Computed values

W6SiAs (Pm-3, cubic) by BLYP -> unit cell volume 129.1 Å³, number of formula units Z 1
V2Si (Pnma) by r²SCAN -> cell volume V (12 atoms) 157.8 Å³
Au4SiP (R-3m, rhombohedral) by r2SCAN+SOC -> cell volume V (hexagonal axes) 325.6 Å³, number of formula units Z 3
InMo3Te3 (P6_3/m, hexagonal) by r2SCAN+rVV10 -> cell volume V 354.8 Å³, number of atoms in the cell 14
CsGeBr3 (I4/mcm) by PET-OMAD-S (machine-learned potential) -> unit cell volume 653.6 Å³, number of formula units Z 4
Sc3MgAg2 (P4/mmm, tetragonal) by r²SCAN -> cell volume V 126.4 Å³, number of formula units Z 1
ScNbC2 (R-3m, rhombohedral) by PET-OMat-S (machine-learned potential) -> volume of the conventional unit cell (hexagonal axes, Z = 3) 142.7 Å³
zirconium orthosilicate (F-43m, cubic) by r²SCAN -> volume of the conventional unit cell 560.5 Å³, number of atoms in the cell 24
Cs2NaAs7 (R3m) by r2SCAN+rVV10 -> unit cell volume (hexagonal axes, Z = 3) 983.4 Å³
ZrNbMoIr (F-43m, cubic) by r²SCAN -> conventional cell volume 273.0 Å³, number of formula units Z 4
Ba3SrSc2Ta2O12 (P4_2/mcm, tetragonal) by r²SCAN -> conventional cell volume 551.6 Å³, number of formula units Z 2, volume per atom 13.79 Å³
indium(III) phosphide (P-6m2, hexagonal) by PBEsol -> volume of the unit cell (2 atoms) 42.08 Å³
arsenopyrite-type FeSbS by r2SCAN+rVV10 -> unit-cell volume 195.2 Å³, number of atoms in the cell 12
Hf4C3O (Cmmm) by optPBE-vdW -> unit cell volume (Z = 2) 199.8 Å³
Ba3Sn2P4 (P2_1/c, monoclinic) by r²SCAN -> unit cell volume 1129 Å³, number of formula units Z 4
Li4Rh2Cd3Sn (R3m, rhombohedral) by r2SCAN+rVV10 -> volume of the conventional unit cell (hexagonal axes, Z = 3) 492.6 Å³
CaPdZnGa (R3m) by PBEsol -> unit cell volume (hexagonal axes, Z = 3) 243.2 Å³
NaCu3Se2 (C2/m) by r2SCAN+rVV10 -> unit-cell volume (Z = 4) 427.0 Å³
W3NbS6Se2 (P3m1, trigonal) by PBE+D3(BJ) -> cell volume V 218.9 Å³, number of atoms in the cell 12
ordered Hf0.8Ti0.2N (I4/mmm, tetragonal) by LDA -> unit-cell volume (20 atoms) 216.4 Å³
FePd6Au (P4/mmm, tetragonal) by r²SCAN -> cell volume 119.7 Å³, number of formula units Z 1
Li11MgNi4Ag2 (Cm) by PBEsol -> unit cell volume (Z = 2) 491.7 Å³
Pd3Ni2 (C2/c, monoclinic) by MEAM (force field) -> cell volume V 269.3 Å³, number of formula units Z 4, volume per atom 13.46 Å³
GaAl3AsP2Sb (Amm2) by LAK (remark: doubtful: the cell isn't fully relaxed) -> cell volume V (16 atoms) 381.5 Å³